crystal & space group & functional & theoretical blueshift of the absorption onset from the bandgap [eV] & energy at which direct absorption first reaches 10 per micrometre [eV] & direct optical absorption coefficient α at λ = 589 nm [per μm] & theoretical maximum power conversion efficiency of a 0.5 μm thick solar cell from direct absorption [%] \\
\hline
TiS$_{2}$I$_{2}$ & C2/m & r²SCAN shifted to the HSE06 gap+SOC & 0.14 & 1.93 & 9.2 & 28.2 \\
In$_{2}$HfF$_{6}$ & P-3m1 & r²SCAN shifted to the HSE06 gap & 1.18 & 2.92 & 0.00 & 3.6 \\
TlIn$_{2}$PaBr$_{8}$ & P2/m & r²SCAN+rVV10 shifted to the HSE06 gap & 0.24 & 2.01 & 7.1 & 23.3 \\
Li$_{2}$CeS$_{3}$ & C2/m & r²SCAN shifted to the HSE06 gap & 0.13 & 2.56 & 0.00 & 12.9 \\